Simulation summary

Formula & Symmetry & Theory & Result \\
\hline
orthorhombic Al$_{2}$Cu$_{5}$Si & Pbam, #55 & DFT (r2SCAN) & plasma energy 6.04 eV; Fermi velocity v$_{F}$ (rms) 7.86 ×10⁵ m/s; ρ$_{0λ}$ product 12.0 ×10⁻¹⁶ Ω m²; lowest plasma frequency ω$_{p}$ 5.53 eV; plasma frequency along the direction where it is highest 6.31 eV; resistivity × MFP along the best axis 10.8 ×10⁻¹⁶ Ω m² \\
B2 AuYb & - & DFT (r2SCAN) & plasma energy 5.53 eV; Fermi velocity v$_{F}$ (rms) 5.38 ×10⁵ m/s; ρ$_{0λ}$ product 9.11 ×10⁻¹⁶ Ω m² \\
orthorhombic Zn$_{3}$Zr$_{2}$ & Fdd2, #43 & DFT (r2SCAN) & plasma energy 2.31 eV; Fermi velocity v$_{F}$ (rms) 2.40 ×10⁵ m/s; ρ$_{0λ}$ product 23.5 ×10⁻¹⁶ Ω m²; lowest plasma frequency ω$_{p}$ 1.87 eV; plasma frequency along the direction where it is highest 2.56 eV; resistivity × MFP along the best axis 19.7 ×10⁻¹⁶ Ω m² \\
ScZrNiPt & F-43m & DFT (r2SCAN) & plasma energy 5.07 eV; Fermi velocity v$_{F}$ (rms) 4.70 ×10⁵ m/s; ρ$_{0λ}$ product 9.27 ×10⁻¹⁶ Ω m² \\
trigonal InCr$_{8}$Ta$_{3}$ & P3m1, #156 & DFT (r2SCAN) & plasma energy 2.72 eV; Fermi velocity v$_{F}$ (rms) 2.70 ×10⁵ m/s; ρ$_{0λ}$ product 19.5 ×10⁻¹⁶ Ω m²; lowest plasma frequency ω$_{p}$ 2.28 eV; plasma frequency along the direction where it is highest 2.92 eV; resistivity × MFP along the best axis 17.9 ×10⁻¹⁶ Ω m² \\
hexagonal TlPdYb & P-62m, #189 & DFT (r2SCAN) & plasma energy 3.22 eV; Fermi velocity v$_{F}$ (rms) 3.23 ×10⁵ m/s; ρ$_{0λ}$ product 17.7 ×10⁻¹⁶ Ω m²; lowest plasma frequency ω$_{p}$ 3.19 eV; plasma frequency along the direction where it is highest 3.24 eV; resistivity × MFP along the best axis 16.7 ×10⁻¹⁶ Ω m² \\
tetragonal AgCuScY & P4mm, #99 & DFT (r2SCAN) & plasma energy 4.21 eV; Fermi velocity v$_{F}$ (rms) 4.76 ×10⁵ m/s; ρ$_{0λ}$ product 13.7 ×10⁻¹⁶ Ω m²; lowest plasma frequency ω$_{p}$ 3.26 eV; plasma frequency along the direction where it is highest 4.61 eV; resistivity × MFP along the best axis 11.7 ×10⁻¹⁶ Ω m² \\
Rh5IrZn4 & P4/mmm & DFT (r2SCAN) & plasma energy 5.07 eV; Fermi velocity v$_{F}$ (rms) 5.15 ×10⁵ m/s; ρ$_{0λ}$ product 10.6 ×10⁻¹⁶ Ω m²; lowest plasma frequency ω$_{p}$ 3.16 eV; plasma frequency along the direction where it is highest 5.80 eV; resistivity × MFP along the best axis 7.95 ×10⁻¹⁶ Ω m² \\